Computed values

rev-vdW-DF2 run on LuBi2O4F (C2/m) (remark: doubtful: it includes the strain energy of another functional's geometry) finished: ΔE_f = -2.31 eV atom⁻¹
r²SCAN+rVV10 run on AuTl2AsSe4 (C2) finished: ΔE_f = -0.20 eV atom⁻¹
MACE-MPA-0 (machine-learned potential) run on HfCs4O4 (C2/m) finished: ΔE_f = -1.83 eV atom⁻¹
r²SCAN+rVV10 run on Cs8Sb2Po (Immm) finished: ΔE_f = -0.73 eV atom⁻¹
rVV10 run on ZrHf2SSe5 (P3m1) finished: ΔE_f = -1.36 eV atom⁻¹
r2SCAN run on NbHf3C4 (R-3m) finished: ΔE_f = -0.99 eV atom⁻¹
r2SCAN run on Ir3RhK4S8 (R-3m) finished: ΔE_f = -0.89 eV atom⁻¹
r2SCAN run on NbInSb (Fddd) finished: ΔE_f = -0.17 eV atom⁻¹
r²SCAN+U+rVV10 run on FeIBr (P-1) finished: ΔE_f = -0.56 eV atom⁻¹
r2SCAN run on Al3Tl2In2As7 (R3m) finished: ΔE_f = -0.32 eV atom⁻¹
r2SCAN run on α-Ta2C (P-3m1) finished: ΔE_f = -0.73 eV atom⁻¹; vs measured: formation enthalpy = -197.6 kJ/mol (α, hexagonal, 298 K)
r²SCAN+rVV10 run on Hg2AgBSe4 (I-4) finished: ΔE_f = -0.16 eV atom⁻¹
LDA run on Ca2ICl3 (Cm) (remark: doubtful: it includes the strain energy of another functional's geometry) finished: ΔE_f = -2.43 eV atom⁻¹
r²SCAN+rVV10 run on Ag3Na8 (R-3m) finished: ΔE_f = 0.08 eV atom⁻¹
PBEsol run on PbZnAsSb (Cc) finished: ΔE_f = 0.06 eV atom⁻¹
SCAN run on Cu2YLaO4 (P-3m1) finished: ΔE_f = -2.60 eV atom⁻¹
r2SCAN run on Ga3In2Zn3Cd2As5S5 (Pmm2) finished: ΔE_f = -0.64 eV atom⁻¹
HSE06 run on Mn5GeO12 (Cmmm) finished: ΔE_f = -1.64 eV atom⁻¹
r²SCAN+rVV10 run on defect stannite ZnGa2Se4 (I-42m) finished: ΔE_f = -0.75 eV atom⁻¹
r2SCAN run on Co3B (Pnma) finished: ΔE_f = -0.11 eV atom⁻¹
HSE06 run on Rb2TeBr3Cl3 (Cm) finished: ΔE_f = -1.25 eV atom⁻¹
r2SCAN run on Ti4Pd2N (Fd-3m) finished: ΔE_f = -0.94 eV atom⁻¹
r²SCAN+rVV10 run on In2O(PO4) (P-1) finished: ΔE_f = -2.15 eV atom⁻¹
r2SCAN run on PaBe2Rb3O6 (P-3m1) finished: ΔE_f = -2.71 eV atom⁻¹